Calculated properties

HSE06 predicts that ZnPrCsTe3 (space group Cmcm, orthorhombic) (remark: 4f levels left out) has a calculated min. direct gap of 2.06 eV and a calculated band gap including spin-orbit coupling of 1.80 eV. Experiment gives it a band gap of 2.12 eV (orthorhombic, approximate).
HSE06 gives LiMoSb2O8 (space group Cmmm) a calculated min. direct gap of 1.09 eV.
HSE06 predicts that SnU3K2S8 (space group R3m, rhombohedral) has a calculated min. direct gap of 2.20 eV.
HSE06 predicts that SbAs3Te6 (space group P21/m, monoclinic) has a calculated min. direct gap of 0.76 eV, a calculated band gap including spin-orbit coupling of 0.54 eV and a calculated lowest direct energy gap with spin–orbit effects of 0.58 eV.
HSE06 predicts that MgErNaCl6 (space group P-31c, trigonal) (remark: 4f levels left out) has a calculated min. direct gap of 6.70 eV.
HSE06 gives PbRb3Ge2Cl9 (space group P-3m1, trigonal) a calculated min. direct gap of 1.63 eV, a calculated band gap including spin-orbit coupling of 1.00 eV and a calculated lowest direct energy gap with spin–orbit effects of 1.00 eV.
HSE06 predicts that PdCs2Cl2F4 (space group I4/mmm, tetragonal) has a calculated min. direct gap of 2.95 eV and a calculated band gap including spin-orbit coupling of 2.85 eV.
HSE06 predicts that AlZnON (space group Pca21, orthorhombic) has a calculated min. direct gap of 3.71 eV.